- Na3MnV3S8 [R-3m]: r2SCAN meta-GGA volume 19.0 Å³/atom